Computed values

orthorhombic NiRh3Al6 (Amm2) by MACE-MPA-0 (machine-learned potential) => volume of the conventional unit cell 271.5 Å³, number of formula units Z 2
monoclinic VF2Cl2 (P2/c) by rVV10 => conventional cell volume (10 atoms) 189.7 Å³, volume per atom 18.97 Å³
cubic Ge7Si (P-43m) by r²SCAN+rVV10 => unit cell volume 177.7 Å³, number of atoms in the cell 8
monoclinic Bi2STe2 (P2/m) by rev-vdW-DF2 => unit-cell volume (10 atoms) 320.3 Å³
monoclinic Pt4RuIrNi2Si8 (Cm) by PBEsol => unit-cell volume (Z = 2) 443.6 Å³
1T-NbSe2 by rVV10 => unit cell volume 67.97 Å³, number of atoms in the cell 3
tetragonal BaAu2Te2 (I4/mmm) by TM => unit-cell volume 274.2 Å³, number of atoms in the cell 10
spinel Ge3N4 by optB88-vdW => conventional cell volume (Z = 8) 573.4 Å³
rhombohedral Ge2TiSnO6 (R3m) by PBE => unit cell volume (hexagonal axes) 400.1 Å³, number of atoms in the cell 30
tetragonal SnSiGe2 (P-4m2) by rVV10 => unit cell volume 104.7 Å³, number of atoms in the cell 4
SrMgAg2Ga2 (P-3m1) by MS0 => conventional cell volume 132.6 Å³, number of atoms in the cell 6
tetragonal ZrVGe (I4/mmm) by PBEsol => volume of the unit cell 197.5 Å³, number of formula units Z 4